MoCs$_{2}$Cl$_{4}$F$_{2}$ [C2/m, #12] / r2SCAN+U+rVV10 / energy separation to the next valence band of the same spin: 0.21 eV
NiMnSe$_{2}$O$_{8}$ [P-3m1, #164] / r2SCAN+U / energy separation to the next valence band of the same spin: 0.15 eV
U$_{2}$YLi$_{3}$Te$_{6}$ [C2/m, #12] / r2SCAN+rVV10 / energy separation to the next valence band of the same spin: 0.00 eV
manganese(IV) fluoride [I4$_{1}$/a, #88] / r2SCAN+U / energy separation to the next valence band of the same spin: 0.00 eV
OsYLi$_{4}$O$_{6}$ [C2, #5] / DFT (r2SCAN) / energy separation to the next valence band of the same spin: 0.01 eV
CrCoMgS$_{4}$ [Imma, #74] / DFT (r2SCAN) / energy separation to the next valence band of the same spin: 0.00 eV
Sr2ZrWO6 [P-1] / r2SCAN+U / energy separation to the next valence band of the same spin: 0.02 eV
NaCu2H3S2O10 [C2/m] / DFT (r2SCAN) / energy separation to the next valence band of the same spin: 0.29 eV
FeFr$_{2}$F$_{6}$ [I4/mmm, #139] / r2SCAN+U / energy separation to the next valence band of the same spin: 1.25 eV / separation of the valence-band edges of the two spin channels: 1.16 eV
NpAgKTe$_{3}$ [Cmcm, #63] / r2SCAN+rVV10 / energy separation to the next valence band of the same spin: 0.00 eV
Li$_{2}$GeVO$_{5}$ [P4/nmm, #129] / r2SCAN+U / energy separation to the next valence band of the same spin: 0.00 eV
MgNi$_{3}$P$_{4}$O$_{14}$ [P2$_{1}$/c, #14] / r2SCAN+U / energy separation to the next valence band of the same spin: 0.00 eV